Computed values

Crystal & Space group & Case & Method & Result \\
\hline
BaNb$_4$O$_6$(001) on top of β-MoTe$_2$(001) & - & - & r2SCAN+rVV10 & work of interfacial separation 0.801 J m-2; minimum interfacial distance 3.41 angstrom; work function difference (BaNb$_4$O$_6$ minus MoTe$_2$) -3.40 eV \\
Sc8Pt4Cu2ZnCd & P2/m & -2.4% biaxial strain in the (001) plane & rev-vdW-DF2 & density of electronic states g(E) within roughly 0.4 eV on either side of the Fermi level 0.664 states/eV per atom \\